DFT results

Task: estimate the r2SCAN result for LaRh2Ga5 in Immm.
Answer: imaginary part of the dielectric constant due to interband transitions at 3 eV 11 and imaginary part of the dielectric constant due to interband transitions at 5 eV 7.9

Q: What does r²SCAN+rVV10 give for Sn2Ba2S5 in C2/m?
A: The imaginary part of the dielectric constant due to interband transitions at 3 eV is 3.3 and the imaginary part of the dielectric constant due to interband transitions at 5 eV is 6.7.

Task: estimate the r2SCAN result for La2MnCuAs2O2 in P-4m2.
Answer: imaginary part of the dielectric constant due to interband transitions at 3 eV 9.8 and imaginary part of the dielectric constant due to interband transitions at 5 eV 6.7

Q: What does r2SCAN give for Ag3La2 in I4/mmm?
A: The imaginary part of the dielectric constant due to interband transitions at 0.5 eV is 54, the imaginary part of the dielectric constant due to interband transitions at 0.75 eV is 36, the imaginary part of the dielectric constant due to interband transitions at 1 eV is 22, the imaginary part of the dielectric constant due to interband transitions at 1.25 eV is 24, the imaginary part of the dielectric constant due to interband transitions at 1.5 eV is 20 and the imaginary part of the dielectric constant due to interband transitions at 2 eV is 16.

Task: estimate the r2SCAN result for PdNi3CaB in P6/mmm.
Answer: imaginary part of the dielectric constant due to interband transitions at 3 eV 11 and imaginary part of the dielectric constant due to interband transitions at 5 eV 5.8

Task: estimate the r2SCAN result for Zr3Ga3Al in C2/m.
Answer: imaginary part of the dielectric constant due to interband transitions at 3 eV 15 and imaginary part of the dielectric constant due to interband transitions at 5 eV 11

Q: What does r²SCAN+rVV10 give for Ag2TaSe4 in P-42m?
A: The imaginary part of the dielectric constant due to interband transitions at 0.5 eV is 6.2, the imaginary part of the dielectric constant due to interband transitions at 0.75 eV is 2.8, the imaginary part of the dielectric constant due to interband transitions at 1 eV is 1.5, the imaginary part of the dielectric constant due to interband transitions at 1.25 eV is 0.51, the imaginary part of the dielectric constant due to interband transitions at 1.5 eV is 2.5 and the imaginary part of the dielectric constant due to interband transitions at 2 eV is 0.94.

Q: What does r2SCAN give for Zn2AgMg4Sr in R-3m?
A: The imaginary part of the dielectric constant due to interband transitions at 3 eV is 6.3 and the imaginary part of the dielectric constant due to interband transitions at 5 eV is 1.7.

Task: estimate the r2SCAN result for Hf6Ga2B in P-62m.
Answer: imaginary part of the dielectric constant due to interband transitions at 0.5 eV 41, imaginary part of the dielectric constant due to interband transitions at 0.75 eV 25, imaginary part of the dielectric constant due to interband transitions at 1 eV 18, imaginary part of the dielectric constant due to interband transitions at 1.25 eV 16, imaginary part of the dielectric constant due to interband transitions at 1.5 eV 22 and imaginary part of the dielectric constant due to interband transitions at 2 eV 26

Task: estimate the r2SCAN result for WNb14Sb in Cmmm.
Answer: imaginary part of the dielectric constant due to interband transitions at 0.5 eV 137, imaginary part of the dielectric constant due to interband transitions at 0.75 eV 74, imaginary part of the dielectric constant due to interband transitions at 1 eV 50, imaginary part of the dielectric constant due to interband transitions at 1.25 eV 38, imaginary part of the dielectric constant due to interband transitions at 1.5 eV 29 and imaginary part of the dielectric constant due to interband transitions at 2 eV 23

Q: What does r2SCAN give for Ir5Zn2SiB2 in P4/mbm?
A: The imaginary part of the dielectric constant due to interband transitions at 0.5 eV is 32, the imaginary part of the dielectric constant due to interband transitions at 0.75 eV is 27, the imaginary part of the dielectric constant due to interband transitions at 1 eV is 24, the imaginary part of the dielectric constant due to interband transitions at 1.25 eV is 19, the imaginary part of the dielectric constant due to interband transitions at 1.5 eV is 15 and the imaginary part of the dielectric constant due to interband transitions at 2 eV is 18.

Task: estimate the r2SCAN result for Sc3Ga4Ge2 in P-62m.
Answer: imaginary part of the dielectric constant due to interband transitions at 3 eV 23 and imaginary part of the dielectric constant due to interband transitions at 5 eV 7.9

Task: estimate the r²SCAN+rVV10 result for BiTeS in C2/m.
Answer: imaginary part of the dielectric constant due to interband transitions at 3 eV 21 and imaginary part of the dielectric constant due to interband transitions at 5 eV 7.2

Task: estimate the r2SCAN result for Sn2AlGaCa3 in Imm2.
Answer: imaginary part of the dielectric constant due to interband transitions at 3 eV 14 and imaginary part of the dielectric constant due to interband transitions at 5 eV 5.8

Task: estimate the r²SCAN+rVV10 result for MgLa3O in Cmmm.
Answer: imaginary part of the dielectric constant due to interband transitions at 0.5 eV 68, imaginary part of the dielectric constant due to interband transitions at 0.75 eV 49, imaginary part of the dielectric constant due to interband transitions at 1 eV 37, imaginary part of the dielectric constant due to interband transitions at 1.25 eV 31, imaginary part of the dielectric constant due to interband transitions at 1.5 eV 26 and imaginary part of the dielectric constant due to interband transitions at 2 eV 16

Q: What does r2SCAN give for Sn2ZnHf6 in P-62m?
A: The imaginary part of the dielectric constant due to interband transitions at 3 eV is 10 and the imaginary part of the dielectric constant due to interband transitions at 5 eV is 10.

Task: estimate the r2SCAN result for In8AgCa2 in P4/mmm.
Answer: imaginary part of the dielectric constant due to interband transitions at 0.5 eV 101, imaginary part of the dielectric constant due to interband transitions at 0.75 eV 76, imaginary part of the dielectric constant due to interband transitions at 1 eV 51, imaginary part of the dielectric constant due to interband transitions at 1.25 eV 48, imaginary part of the dielectric constant due to interband transitions at 1.5 eV 37 and imaginary part of the dielectric constant due to interband transitions at 2 eV 17

Task: estimate the r²SCAN+rVV10 result for BiZrCa in P4/nmm.
Answer: imaginary part of the dielectric constant due to interband transitions at 3 eV 15 and imaginary part of the dielectric constant due to interband transitions at 5 eV 8.9

Q: What does r2SCAN give for Pt7Sn in Fm-3m?
A: The imaginary part of the dielectric constant due to interband transitions at 0.5 eV is 150, the imaginary part of the dielectric constant due to interband transitions at 0.75 eV is 100, the imaginary part of the dielectric constant due to interband transitions at 1 eV is 88, the imaginary part of the dielectric constant due to interband transitions at 1.25 eV is 37, the imaginary part of the dielectric constant due to interband transitions at 1.5 eV is 27 and the imaginary part of the dielectric constant due to interband transitions at 2 eV is 24.

Q: What does r2SCAN give for Al3ZnLa in I4mm?
A: The imaginary part of the dielectric constant due to interband transitions at 0.5 eV is 65, the imaginary part of the dielectric constant due to interband transitions at 0.75 eV is 42, the imaginary part of the dielectric constant due to interband transitions at 1 eV is 43, the imaginary part of the dielectric constant due to interband transitions at 1.25 eV is 39, the imaginary part of the dielectric constant due to interband transitions at 1.5 eV is 29 and the imaginary part of the dielectric constant due to interband transitions at 2 eV is 27.

Task: estimate the r2SCAN result for AlPd2ScSr in I-4m2.
Answer: imaginary part of the dielectric constant due to interband transitions at 0.5 eV 68, imaginary part of the dielectric constant due to interband transitions at 0.75 eV 24, imaginary part of the dielectric constant due to interband transitions at 1 eV 23, imaginary part of the dielectric constant due to interband transitions at 1.25 eV 23, imaginary part of the dielectric constant due to interband transitions at 1.5 eV 16 and imaginary part of the dielectric constant due to interband transitions at 2 eV 14

Q: What does r2SCAN give for Mg2Rh2B in Cmmm?
A: The imaginary part of the dielectric constant due to interband transitions at 0.5 eV is 29, the imaginary part of the dielectric constant due to interband transitions at 0.75 eV is 31, the imaginary part of the dielectric constant due to interband transitions at 1 eV is 23, the imaginary part of the dielectric constant due to interband transitions at 1.25 eV is 14, the imaginary part of the dielectric constant due to interband transitions at 1.5 eV is 14 and the imaginary part of the dielectric constant due to interband transitions at 2 eV is 14.

Q: What does r2SCAN give for Ta2GeC in P6_3/mmc?
A: The imaginary part of the dielectric constant due to interband transitions at 0.5 eV is 30, the imaginary part of the dielectric constant due to interband transitions at 0.75 eV is 35, the imaginary part of the dielectric constant due to interband transitions at 1 eV is 40, the imaginary part of the dielectric constant due to interband transitions at 1.25 eV is 31, the imaginary part of the dielectric constant due to interband transitions at 1.5 eV is 28 and the imaginary part of the dielectric constant due to interband transitions at 2 eV is 21.

Task: estimate the r2SCAN result for FeMnCr in I4mm.
Answer: imaginary part of the dielectric constant due to interband transitions at 3 eV 21 and imaginary part of the dielectric constant due to interband transitions at 5 eV 9.8

Task: estimate the r2SCAN result for Au2PtMg in I-4m2.
Answer: imaginary part of the dielectric constant due to interband transitions at 3 eV 10 and imaginary part of the dielectric constant due to interband transitions at 5 eV 5.3

Task: estimate the r2SCAN result for Rh2La3Ge3 in Cmcm.
Answer: imaginary part of the dielectric constant due to interband transitions at 0.5 eV 62, imaginary part of the dielectric constant due to interband transitions at 0.75 eV 42, imaginary part of the dielectric constant due to interband transitions at 1 eV 33, imaginary part of the dielectric constant due to interband transitions at 1.25 eV 21, imaginary part of the dielectric constant due to interband transitions at 1.5 eV 17 and imaginary part of the dielectric constant due to interband transitions at 2 eV 16

Q: What does r2SCAN give for Ni2MgSb in Fm-3m?
A: The imaginary part of the dielectric constant due to interband transitions at 0.5 eV is 6.7, the imaginary part of the dielectric constant due to interband transitions at 0.75 eV is 1.8, the imaginary part of the dielectric constant due to interband transitions at 1 eV is 1.9, the imaginary part of the dielectric constant due to interband transitions at 1.25 eV is 3.0, the imaginary part of the dielectric constant due to interband transitions at 1.5 eV is 4.8 and the imaginary part of the dielectric constant due to interband transitions at 2 eV is 29.

Q: What does r2SCAN give for Nb3CrRu2 in Cmmm?
A: The imaginary part of the dielectric constant due to interband transitions at 0.5 eV is 86, the imaginary part of the dielectric constant due to interband transitions at 0.75 eV is 54, the imaginary part of the dielectric constant due to interband transitions at 1 eV is 42, the imaginary part of the dielectric constant due to interband transitions at 1.25 eV is 36, the imaginary part of the dielectric constant due to interband transitions at 1.5 eV is 36 and the imaginary part of the dielectric constant due to interband transitions at 2 eV is 42.

Q: What does r²SCAN+rVV10 give for PaCuCsS4 in P2_1/m?
A: The imaginary part of the dielectric constant due to interband transitions at 0.5 eV is 0.00, the imaginary part of the dielectric constant due to interband transitions at 0.75 eV is 0.37, the imaginary part of the dielectric constant due to interband transitions at 1 eV is 2.1, the imaginary part of the dielectric constant due to interband transitions at 1.25 eV is 2.7, the imaginary part of the dielectric constant due to interband transitions at 1.5 eV is 4.0 and the imaginary part of the dielectric constant due to interband transitions at 2 eV is 9.2.

Q: What does r2SCAN give for Ru5Hf4Sc in P4/mmm?
A: The imaginary part of the dielectric constant due to interband transitions at 0.5 eV is 21, the imaginary part of the dielectric constant due to interband transitions at 0.75 eV is 14, the imaginary part of the dielectric constant due to interband transitions at 1 eV is 12, the imaginary part of the dielectric constant due to interband transitions at 1.25 eV is 18, the imaginary part of the dielectric constant due to interband transitions at 1.5 eV is 24 and the imaginary part of the dielectric constant due to interband transitions at 2 eV is 23.

Q: What does r2SCAN give for AuRh2Ba6 in C2/m?
A: The imaginary part of the dielectric constant due to interband transitions at 0.5 eV is 36, the imaginary part of the dielectric constant due to interband transitions at 0.75 eV is 23, the imaginary part of the dielectric constant due to interband transitions at 1 eV is 20, the imaginary part of the dielectric constant due to interband transitions at 1.25 eV is 18, the imaginary part of the dielectric constant due to interband transitions at 1.5 eV is 11 and the imaginary part of the dielectric constant due to interband transitions at 2 eV is 9.3.

Q: What does r2SCAN give for Ga4Pr9 in I4/m?
A: The imaginary part of the dielectric constant due to interband transitions at 0.5 eV is 60, the imaginary part of the dielectric constant due to interband transitions at 0.75 eV is 37, the imaginary part of the dielectric constant due to interband transitions at 1 eV is 33, the imaginary part of the dielectric constant due to interband transitions at 1.25 eV is 33, the imaginary part of the dielectric constant due to interband transitions at 1.5 eV is 29 and the imaginary part of the dielectric constant due to interband transitions at 2 eV is 22.